At the r2SCAN+rVV10 level, KAgHgBr5 (C2/c) shows a formation energy relative to the convex hull of 57 meV atom⁻¹, a cohesive energy per atom of 2.31 eV/atom, a N(E_F) of 0.23 per eV per atom, a γ_band of 4.32 mJ/(mol K²), a volumetric mass density of 4.80 g/cm^3 and a formation energy with SOC of -0.778 eV/atom.

At the r2SCAN+rVV10 level, Ta2Se3 (C2/m) shows a formation energy relative to the convex hull of 18 meV atom⁻¹, a cohesive energy per atom of 5.82 eV/atom, a N(E_F) of 0.16 per eV per atom, a γ_band of 1.85 mJ/(mol K²), a volumetric mass density of 8.95 g/cm^3 and a formation energy with SOC of -0.859 eV/atom. In experiments on Ta2Se3 (Mo2S3 type, P21/m), the density is 10.04 g/cm³ (X-ray density, X-ray diffraction).